First-principles data

We ran r2SCAN+rVV10 with HSE06 band edges on a substitutional S impurity at the As site (S_As) in orthorhombic Sr3SnAs4 (Pnma) (site 4c at 0.18 0.25 0.79, in the growth that favours it most) (remark: further charges may be stable) and found that its formation energy with Fermi level at valence band top (charge +1) is 0.30 eV. When antisite Si on the N sublattice (Si_N) in beta-Si3N4 (site 2c at 1/3 2/3 0.25, in the growth that favours it most) is calculated with r2SCAN with HSE06 band edges (remark: further charges may be stable), the formation energy with Fermi level at valence band top (charge +3) is 1.59 eV, the formation energy with Fermi level at valence band top (charge +2) is 1.79 eV, the formation energy with Fermi level at valence band top (charge +1) is 2.21 eV, the formation energy with Fermi level at valence band top (charge 0) is 5.84 eV and the formation energy with Fermi level at valence band top (charge -1) is 10.12 eV. We ran r2SCAN with HSE06 band edges on a P vacancy (V_P) in rhombohedral CdGa4P4S (R3m) (site 3a at 0 0 0.05, in the growth that favours it most) (remark: further charges may be stable) and found that its formation energy with Fermi level at valence band top (charge -3) is 8.31 eV. When a Si vacancy (V_Si) in monoclinic Zn2Si2As3P (C2) (in the growth that favours it most) is calculated with r2SCAN with HSE06 band edges, the formation energy with Fermi level at valence band top (charge +2) is 1.46 eV, the formation energy with Fermi level at valence band top (charge +1) is 1.70 eV, the formation energy with Fermi level at valence band top (charge 0) is 2.18 eV, the formation energy with Fermi level at valence band top (charge -1) is 3.67 eV, the formation energy with Fermi level at valence band top (charge -2) is 4.67 eV and the formation energy with Fermi level at valence band top (charge -3) is 5.97 eV. When Y on Cu's site in Y3CuSiS7 (P63) (in the growth that favours it most) is calculated with r2SCAN with HSE06 band edges (remark: further charges may be stable), the formation energy with Fermi level at valence band top (charge +2) is -0.82 eV. We ran r2SCAN+rVV10 with HSE06 band edges on the Al self-interstitial (Al_i) in cubic GaAl3Sb4 (P-43m) (in the growth that favours it most) (remark: further charges may be stable) and found that its formation energy with Fermi level at valence band top (charge +3) is 1.65 eV and its formation energy with Fermi level at valence band top (charge +2) is 1.59 eV. When a substitutional Fe impurity at the Mg site (Fe_Mg) in monoclinic MgCdO2 (Cm) (site 2a at 0.26 0 0.76, in the growth that favours it most) is calculated with r2SCAN with HSE06 band edges (remark: further charges may be stable; Its formation energy is below zero at every Fermi level, so either the crystal takes up this defect in bulk, or a competing phase that would limit it isn't listed), the formation energy with Fermi level at valence band top (charge +2) is -2.60 eV and the formation energy with Fermi level at valence band top (charge +1) is -2.56 eV. We ran r2SCAN+rVV10 with HSE06 band edges on Se on Sb's site in CdGa4Sb4Se (R3m) (site 3a at 0 0 0.95, in the growth that favours it most) and found that its formation energy with Fermi level at valence band top (charge +1) is 0.15 eV and its formation energy with Fermi level at valence band top (charge 0) is 0.94 eV. We ran r2SCAN+rVV10 with HSE06 band edges on antisite Ag on the Zn sublattice (Ag_Zn) in tetragonal Ag2ZnSiTe4 (I-4) (in the growth that favours it most) and found that its formation energy with Fermi level at valence band top (charge 0) is 0.63 eV and its formation energy with Fermi level at valence band top (charge -1) is 0.73 eV. When a Se vacancy (V_Se) in monoclinic Mg3TeSe2 (Cc) (site 4a at 0.39 0.25 0.63, in the growth that favours it most) is calculated with r2SCAN+rVV10 with HSE06 band edges (remark: further charges may be stable), the formation energy with Fermi level at valence band top (charge +2) is -1.51 eV, the formation energy with Fermi level at valence band top (charge +1) is 0.12 eV, the formation energy with Fermi level at valence band top (charge 0) is 1.66 eV, the formation energy with Fermi level at valence band top (charge -1) is 4.73 eV and the formation energy with Fermi level at valence band top (charge -2) is 8.51 eV. We ran r2SCAN with HSE06 band edges on Mg on Tm's site in Tm6UO12 (R-3) (in the growth that favours it most) and found that its formation energy with Fermi level at valence band top (charge +1) is 1.01 eV, its formation energy with Fermi level at valence band top (charge 0) is 1.94 eV and its formation energy with Fermi level at valence band top (charge -1) is 3.17 eV. We ran r2SCAN with HSE06 band edges on a substitutional Fe impurity at the Li site (Fe_Li) in monoclinic Li4SeO5 (C2/c) (site 8f at 0.2 0.34 0.15, in the growth that favours it most) (remark: further charges may be stable) and found that its formation energy with Fermi level at valence band top (charge +1) is 0.42 eV, its formation energy with Fermi level at valence band top (charge 0) is 3.90 eV and its formation energy with Fermi level at valence band top (charge -1) is 6.96 eV.